DFT results

When LiY(CO3)2 (I-42d) is calculated with PBEsol, at the ground state's structure, the estimated energy separation from the Ce³⁺ 5d state to the conduction band minimum is 0.73 eV.